1. cubic Sc-Ni-Al compound ScNi2Al (Fm-3m, no. 225): GGA-PBEsol shear modulus G 66 GPa, Young modulus 171 GPa
2. hexagonal barium lanthanum platinum boride BaLaPt8B2 (P6/mmm, no. 191): r²SCAN shear modulus G 60.9 GPa, Young modulus 164 GPa, Poisson's coefficient ν 0.34, calculated density 15.1 g cm⁻³, bulk modulus −V(∂P/∂V) 175 GPa, universal anisotropy 0.17
3. hexagonal Sr-Ag-In compound SrAg6In4 (P-6, no. 174): r²SCAN shear modulus G 16.4 GPa, Young modulus 45.4 GPa, Poisson's coefficient ν 0.39, calculated density 8.13 g cm⁻³, bulk modulus −V(∂P/∂V) 66.9 GPa, universal anisotropy 1.6
4. orthorhombic scandium gold nitride Sc3AuN (Imma, no. 74): r²SCAN shear modulus G 62 GPa, Young modulus 159 GPa
5. trigonal Ta-Mo compound Ta5Mo4 (P-3m1, no. 164): r²SCAN shear modulus G 66.3 GPa, Young modulus 182 GPa, Poisson's coefficient ν 0.37, calculated density 14.2 g cm⁻³, bulk modulus −V(∂P/∂V) 233 GPa, universal anisotropy 1.1
6. Y4CTe2Se (P2/m): r²SCAN shear modulus G 50.6 GPa, Young modulus 125 GPa, Poisson's coefficient ν 0.23, calculated density 5.90 g cm⁻³, bulk modulus −V(∂P/∂V) 77.3 GPa, universal anisotropy 0.34
7. cubic strontium uranium oxide Sr6UO8 (Fm-3m, no. 225): r2SCAN+U shear modulus G 51.1 GPa, Young modulus 128 GPa, Poisson's coefficient ν 0.25, calculated density 5.43 g cm⁻³, bulk modulus −V(∂P/∂V) 85.3 GPa, universal anisotropy 0.00
8. cubic Ti-Nb-Co compound TiNbCo4 (F-43m, no. 216): r²SCAN shear modulus G 79.1 GPa, Young modulus 209 GPa, Poisson's coefficient ν 0.32, calculated density 8.23 g cm⁻³, bulk modulus −V(∂P/∂V) 197 GPa, universal anisotropy 0.88
9. TiMoRh6 (P4/mmm): r²SCAN shear modulus G 164 GPa, Young modulus 411 GPa, Poisson's coefficient ν 0.25, calculated density 11.3 g cm⁻³, bulk modulus −V(∂P/∂V) 275 GPa, universal anisotropy 0.34
10. Cd2Zn2TeSe3 (C2): r2SCAN+rVV10 shear modulus G 20.2 GPa, Young modulus 54.2 GPa, Poisson's coefficient ν 0.34, calculated density 5.62 g cm⁻³, bulk modulus −V(∂P/∂V) 56.8 GPa, universal anisotropy 0.97
11. InSnF5 (P2/c): r²SCAN shear modulus G 19 GPa, Young modulus 46 GPa
12. orthorhombic copper gold oxide CuAu2O4 (Fddd, no. 70): r²SCAN shear modulus G 31 GPa, Young modulus 84 GPa
13. hexagonal Zr2SbN2 (P63/mmc, no. 194): r²SCAN shear modulus G 32 GPa, Young modulus 90 GPa
14. orthorhombic V-Mn-Ga compound V2MnGa (Immm, no. 71): r²SCAN shear modulus G 68.8 GPa, Young modulus 169 GPa, Poisson's coefficient ν 0.22, calculated density 6.84 g cm⁻³, bulk modulus −V(∂P/∂V) 101 GPa, universal anisotropy 0.95
15. tetragonal barium niobium oxide Ba3Nb2O7 (I4/mmm, no. 139): r²SCAN shear modulus G 70 GPa, Young modulus 180 GPa
16. tetragonal Hf-Co-Ga compound HfCoGa2 (I4mm, no. 107): r²SCAN shear modulus G 82 GPa, Young modulus 209 GPa